Simulation summary

Q: What does r2SCANh give for HgCd<sub>15</sub>Ge<sub>16</sub>N<sub>32</sub> (P1, #1)?
A: The total spin moment is 0.00 μB per formula unit.

Q: What does r²SCAN give for ZnIr<sub>2</sub>S<sub>4</sub> (C2/m, #12)?
A: The total spin moment is 0.00 μB per formula unit.

Task: estimate the r²SCAN result for CeTa2Ru3 (P4/mmm).
Answer: total spin moment 0.00 μB per formula unit

Task: estimate the GGA-PBE result for B2 TmMg (Pm-3m, #221) (remark: 4f moments left out).
Answer: total spin moment 0.00 μB per formula unit

Task: estimate the r²SCAN result for Na2Co3TaO8 (P1).
Answer: total spin moment 0.00 μB per formula unit

Q: What does r2SCAN+rVV10 give for ScPdSb (P4/nmm, #129)?
A: The total spin moment is 0.00 μB per formula unit.

Q: What does HSEsol give for NaLuTi<sub>2</sub>O<sub>6</sub> (Pmn2<sub>1</sub>, #31)?
A: The total spin moment is 0.00 μB per formula unit.

Task: estimate the r2SCAN+rVV10 result for Ag2BiGeO5 (Cc).
Answer: total spin moment 0.00 μB per formula unit

Q: What does r²SCAN give for Hf<sub>2</sub>ReRh (P4/mmm, #123)?
A: The total spin moment is 0.00 μB per formula unit.

Task: estimate the RPBE result for B19 TiPd (Pmma, #51).
Answer: total spin moment 0.00 μB per formula unit

Q: What does r²SCAN give for Cr<sub>5</sub>Ga<sub>2</sub>C<sub>3</sub> (R-3m, #166) (remark: another spin order may be lower)?
A: The total spin moment is 6.37 μB per formula unit.

Task: estimate the GGA-PBEsol result for V<sub>3</sub>Ge<sub>2</sub>Sn (Imm2, #44) (remark: doubtful: it relaxed to a cell whose proportions differ from the given one's by over 8%; another spin order may be lower).
Answer: total spin moment 1.20 μB per formula unit